First-principles data

compound & method & remark & vibrational entropy at 300 K [k_B per atom] & zero-point energy [meV per atom] \\
\hline
a-ZnGaAlOx (Zn:Ga:Al = 54:29:17) & r²SCAN+rVV10 & a learned potential made the glass & 2.48 & 68.2 \\
melt-quenched amorphous B$_{30}$Cu$_{43}$Ni$_{16}$Zr$_{11}$ & r²SCAN & a learned potential made the glass & 3.13 & 51.5 \\
glassy (Sc$_{2}$O$_{3}$)$_{0.122}$(Al$_{2}$O$_{3}$)$_{0.22}$(SiO$_{2}$)$_{0.658}$ & r²SCAN+rVV10 & a learned potential made the glass & 1.74 & 94.7 \\
glassy Sn$_{0.51}$In$_{0.49}$O$_{1.755}$ & r²SCAN+rVV10 & a learned potential made the glass & 2.53 & 64.9 \\
glassy Al$_{0.45}$Y$_{0.24}$Si$_{0.19}$Hf$_{0.12}$O$_{1.655}$ & r²SCAN+rVV10 & a learned potential made the glass & 1.94 & 83.7 \\
glassy Nb$_{0.55}$Si$_{0.45}$O$_{2.275}$ & r²SCAN+rVV10 & a learned potential made the glass; the cells have voids & 2.09 & 85.6 \\
glassy Si$_{0.56}$H$_{0.44}$ (mass density 1.948 g cm⁻³) & r²SCAN+rVV10 & a learned potential made the glass & 1.73 & 127 \\
glassy Ge$_{42}$P$_{8}$Se$_{31}$Te$_{19}$ & r²SCAN+rVV10 & a learned potential made the glass & 4.90 & 26.8 \\
glassy Ta$_{0.77}$Si$_{0.23}$O$_{2.385}$ & r²SCAN+rVV10 & a learned potential made the glass & 2.31 & 78.3 \\
glassy As$_{22}$Se$_{12}$Te$_{66}$ & r²SCAN+rVV10 & a learned potential made the glass & 5.85 & 19.2 \\
melt-quenched amorphous Ni$_{21}$Ta$_{48}$Ti$_{31}$ & r²SCAN & a learned potential made the glass & 4.37 & 28.6 \\
melt-quenched amorphous B$_{20}$Co$_{36}$Fe$_{44}$ & r²SCAN & a learned potential made the glass & 3.03 & 48.6 \\
melt-quenched amorphous B$_{15}$Fe$_{75}$Hf$_{10}$ & r²SCAN & a learned potential made the glass & 3.34 & 43.6 \\
glassy Zn$_{0.79}$In$_{0.13}$Sn$_{0.08}$O$_{1.145}$ & r²SCAN+rVV10 & a learned potential made the glass & 2.78 & 58.4 \\
glassy Ge$_{25}$Sb$_{38}$Te$_{37}$ & r²SCAN+rVV10 & a learned potential made the glass & 5.60 & 20.1 \\
melt-quenched amorphous Ni$_{0.6}$Nb$_{0.4}$ & r²SCAN & a learned potential made the glass & 3.86 & 33.1 \\
glassy Al$_{0.77}$Hf$_{0.17}$Sr$_{0.06}$O$_{x}$N$_{y}$ (N/(N+O) = 0.07) & r²SCAN+rVV10 & a learned potential made the glass & 1.84 & 84.8 \\
amorphous Hf64La36 oxide & r²SCAN+rVV10 & a learned potential made the glass & 2.71 & 61.0 \\
glassy N$_{39}$Si$_{5}$W$_{56}$ & r²SCAN & a learned potential made the glass & 2.98 & 58.2 \\
melt-quenched amorphous B$_{10}$Fe$_{83}$Si$_{7}$ & r²SCAN & a learned potential made the glass & 3.15 & 44.6 \\
glassy Al$_{0.54}$Ca$_{0.3}$Si$_{0.16}$O$_{x}$N$_{y}$ (N/(N+O) = 0.38) & r²SCAN+rVV10 & a learned potential made the glass & 1.82 & 86.2 \\
glassy Si$_{0.57}$K$_{0.3}$B$_{0.13}$O$_{1.485}$ & r²SCAN+rVV10 & a learned potential made the glass & 2.18 & 94.6 \\
glassy Si$_{0.44}$H$_{0.38}$B$_{0.18}$ (mass density 1.761 g cm⁻³) & r²SCAN+rVV10 & a learned potential made the glass; the alloy has partly unmixed & 1.60 & 133 \\
amorphous In66Si22Ge12 oxide & r²SCAN+rVV10 & a learned potential made the glass & 2.42 & 73.3 \\
glassy Si$_{0.59}$B$_{0.32}$Al$_{0.09}$O$_{x}$N$_{y}$ (N/(N+O) = 0.06) & r²SCAN+rVV10 & a learned potential made the glass & 1.65 & 111 \\
glassy Si$_{0.39}$Zr$_{0.31}$Ta$_{0.3}$O$_{2.15}$ & r²SCAN+rVV10 & a learned potential made the glass & 2.14 & 82.8 \\
melt-quenched amorphous Ge₂₈.₇Ti₄.₇O₆₆.₇ & r²SCAN+rVV10 & a learned potential made the glass & 2.33 & 78.6 \\
amorphous Co64B15Fe12Zr9 & r²SCAN & a learned potential made the glass & 3.30 & 43.5 \\
glassy B$_{0.53}$Ca$_{0.2}$Si$_{0.18}$Al$_{0.09}$O$_{1.49}$ & r²SCAN+rVV10 & a learned potential made the glass & 1.76 & 109 \\
glassy Hf$_{0.67}$Si$_{0.14}$Ba$_{0.13}$Al$_{0.06}$O$_{1.84}$ & r²SCAN+rVV10 & a learned potential made the glass & 2.45 & 71.4 \\
glassy Nb$_{0.59}$Ti$_{0.18}$Ba$_{0.13}$Si$_{0.1}$O$_{2.165}$ & r²SCAN+rVV10 & a learned potential made the glass & 2.38 & 73.1 \\
amorphous La59Si30Al11 oxide & r²SCAN+rVV10 & a learned potential made the glass & 2.55 & 71.6 \\